First-principles data

Task: estimate the r²SCAN result for Sr₂Mg₂Zn₁₅ (R3̄m).
Answer: net magnetisation 0.00 μB per formula unit

Q: What does PBEsol give for Ta₂CrFe₂Ru (C2/m) (remark: another spin order may be lower)?
A: The net moment is 1.14 μB/formula unit.

Q: What does r²SCAN give for Ba2Ge5Si3O18 (P-6)?
A: The magnetic moment is 0.00 μB per formula unit.

Q: What does optB86b-vdW give for Ca₃PbS₄ (R3̄m)?
A: The net magnetic moment is 0.00 μB per formula unit.

Q: What does r²SCAN give for Zr2Ag2Al (P4mm)?
A: The net moment per formula unit is 0.00 μB.

Task: estimate the r²SCAN result for MgHfAl (P4/mmm).
Answer: magnetic moment per formula unit 0.00 μB

Task: estimate the PBEsol result for Fe9CoPt2 (C2/m) (remark: another spin order may be lower).
Answer: net magnetisation 26.62 μB per formula unit

Task: estimate the r2SCAN+rVV10 result for Tl₂Sc₂USe₆ (C2/m).
Answer: total spin moment 2.00 μB per formula unit

Q: What does PBE give for TiNbO₄ (I4̄m2)?
A: The magnetic moment is 0.66 μB/formula unit.

Q: What does r2SCAN+U give for CsFeCrF₆ (Imma)?
A: The total magnetic moment is 0.00 μB per formula unit.

Task: estimate the r2SCAN+U result for Ni₂PdPtO₆ (R3).
Answer: net moment per formula unit 0.00 μB

Task: estimate the r²SCAN result for W5Ge3 (P4/mmm).
Answer: total spin moment 0.00 μB per formula unit

Task: estimate the r²SCAN result for Zr₄GaP (P4/mcc).
Answer: net moment per formula unit 0.00 μB

Task: estimate the HSE06 result for NaLiTiO₃ (C2/m).
Answer: total magnetic moment per formula unit 0.00 μB

Task: estimate the r²SCAN result for Mg₂InN (Cmcm).
Answer: total spin moment 0.00 μB/formula unit

Task: estimate the HSE06 result for strontium hafnate (Pnma).
Answer: net magnetisation 0.00 μB per formula unit